{"formula": "orthorhombic Al3B2As5", "sg": "Imm2, orthorhombic", "case": "+3% biaxial strain in the (100) plane, other dimensions held", "xc": "PET-MAD-S 1.6+D3(BJ) (machine-learned potential)", "lowest zone-centre optic mode frequency (negative when imaginary) [cm-1]": 87.31}
{"formula": "chalcopyrite lithium thioindate", "xc": "r2SCAN+rVV10", "modulus of rigidity [GPa]": 17, "modulus of elasticity [GPa]": 46}
{"formula": "amorphous Hf31Y29Zr26Al14 oxide", "xc": "r2SCAN+rVV10", "remark": "a learned potential made the glass", "average Born effective charge of Al [e]": 2.95, "average Born effective charge of Hf [e]": 4.84, "average Born effective charge of O [e]": -2.41, "average Born effective charge of Y [e]": 3.85, "average Born effective charge of Zr [e]": 4.90}
{"formula": "NiAs-type titanium arsenide", "xc": "r2SCAN+rVV10", "density [g/cc]": 5.84, "energy above the lowest-energy combination of other phases [meV per atom]": 10, "E_coh [eV per atom]": 5.06, "DOS at the Fermi level [per eV per atom]": 0.79}